Calculated properties

compound & space group & functional & result \\
\hline
monoclinic potassium tetraamidozincate & P2$_1$/c, #14 & r²SCAN & electron effective mass at 8° from the normal to the ab plane 0.43 m_0; m$_e$* along b 0.44 m_0; electron m* at 8° relative to the a axis 0.49 m_0 \\
tetragonal CaCsFH$_2$ & P4/mmm, #123 & r²SCAN & effective mass of conduction electrons within the a–b plane 0.48 m_0; c-axis electron effective mass 0.47 m_0 \\
triclinic F$_{10}$HPPb$_2$ & P$\bar{1}$, #2 & r²SCAN+rVV10 & electron effective mass at 15° from [1$\bar{1}$0] 0.91 m_0; electron effective mass at 17° from [110] 1.5 m_0; electron effective mass at 3° from the normal to the ab plane 1.7 m_0 \\
orthorhombic thallium iodide & Cmcm, #63 & r²SCAN+rVV10 & c-axis electron effective mass 0.25 m_0; electron effective mass along the a axis 0.27 m_0; m$_e$* along b 0.34 m_0 \\